First-principles data

r²SCAN gives Mo$_2$RuAl$_4$B$_2$ (I-4m2, No. 119) a volume of the conventional unit cell (Z = 4) of 442.4 Å³.
r²SCAN predicts that W$_{10}$GeSi$_5$ (I422, No. 97) has a volume of the unit cell of 462.1 Å³ and a number of formula units Z of 2.
r²SCANh predicts that marcasite lithium superoxide (Pnnm, No. 58) has a cell volume V (Z = 2) of 54.18 Å³.
r²SCAN gives La$_2$Ru$_2$Ga$_3$ (P-1, No. 2) a volume of the conventional unit cell of 143.0 Å³ and a number of formula units Z of 1.
r²SCAN gives SrPdF$_6$ (R-3, No. 148) a cell volume (hexagonal axes, 24 atoms) of 303.8 Å³.
SevenNet-0 (machine-learned potential) gives HfW$_3$Mo$_2$N$_6$ (C2/m, No. 12) a volume of the conventional unit cell (Z = 2) of 250.1 Å³.
r²SCAN+D3(BJ) gives hexagonal ReW3S8 (P-6m2, #187) a unit-cell volume of 215.2 Å³ and a number of atoms in the cell of 12.
PBEsol gives HfTaNbC$_3$ (Imm2, No. 44) a cell volume V (Z = 2) of 136.1 Å³ and a volume per atom of 11.34 Å³.
PET-OMat-S (machine-learned potential) gives W6C5 (C2/m) a unit cell volume of 243.0 Å³, a number of formula units Z of 2 and a volume per atom of 11.04 Å³.
r²SCAN predicts that BaAg2AlSn (Imm2) has a unit-cell volume of 254.4 Å³ and a number of atoms in the cell of 10.
r²SCAN gives Be$_2$GaAl$_5$Si$_2$N$_{10}$ (P2$_1$, No. 4) a cell volume of 386.4 Å³ and a number of formula units Z of 2.
revTPSS predicts that Li2UO4 (I4/mmm) has a cell volume (Z = 2) of 197.3 Å³ and a volume per atom of 14.09 Å³.
HSE06 gives Na$_2$LuScTe$_4$ (P2/m, No. 10) a unit cell volume of 239.6 Å³ and a number of atoms in the cell of 8.
r²SCAN+rVV10 predicts that Ag$_2$AuSnTe$_4$ (I-42m, No. 121) has a unit-cell volume of 508.5 Å³, a number of atoms in the cell of 16 and a volume per atom of 31.78 Å³.
PBEsol gives Ba2PbO4 (Pbam) a unit cell volume (Z = 2) of 245.4 Å³ and a volume per atom of 17.53 Å³.
PBEsol predicts that La2Cd2Ge (Cmcm) has a volume of the conventional unit cell of 545.0 Å³ and a number of atoms in the cell of 20.
r²SCAN+rVV10 predicts that CsCu$_4$As$_2$ (P6$_3$/mmc, No. 194) has a unit-cell volume (Z = 2) of 267.0 Å³ and a volume per atom of 19.07 Å³.
PBEsol gives pyrite platinum diphosphide a unit cell volume (12 atoms) of 184.6 Å³.
HSE06 gives rock-salt NaBr (Fm-3m) a conventional cell volume of 215.1 Å³ and a number of formula units Z of 4.
SevenNet-l3i5 (machine-learned potential) gives Sn$_4$S$_5$Te$_3$ (Cm, No. 8) a cell volume V of 685.9 Å³ and a number of atoms in the cell of 24.
SevenNet-0 (machine-learned potential) predicts that Ru$_3$PtNi$_2$ (Cmmm, No. 65) has a volume of the conventional unit cell of 159.0 Å³ and a number of atoms in the cell of 12.
r²SCAN gives MgNi11 (P-3m1) a unit cell volume (12 atoms) of 130.6 Å³.
r²SCAN predicts that Sc$_2$CS (I-42d, No. 122) has a volume of the unit cell (Z = 4) of 282.7 Å³.
PBEsol gives Cr$_2$Ta$_2$C$_3$ (C2/m, No. 12) a volume of the conventional unit cell (Z = 2) of 149.1 Å³.
PBE gives HfMoC (P3m1) a volume of the conventional unit cell (3 atoms) of 42.58 Å³.
r²SCAN predicts that potassium aurate (KAuO$_2$) (Cmcm, No. 63) has a volume of the unit cell (16 atoms) of 304.9 Å³.
MACE-MPA-0 (machine-learned potential) gives KGa (Pnma, No. 62) a unit cell volume (8 atoms) of 296.5 Å³.
PBE predicts that Ag2PdPbO4 (I-4m2) has a unit-cell volume of 229.9 Å³ and a number of formula units Z of 2.
PET-MAD-S 1.6 (machine-learned potential) predicts that Al4NPAs2 (P-4m2) has a unit cell volume (8 atoms) of 148.0 Å³.
r²SCAN gives CsRb$_7$As$_2$I$_2$ (Pm, No. 6) a volume of the unit cell of 638.1 Å³ and a number of atoms in the cell of 12.
r²SCAN predicts that Y$_3$GaO (Pnma, No. 62) has a conventional cell volume of 421.2 Å³ and a number of atoms in the cell of 20.
PBEsol gives CoAl$_5$ (P-3m1, No. 164) a unit cell volume (6 atoms) of 88.23 Å³ and a volume per atom of 14.71 Å³.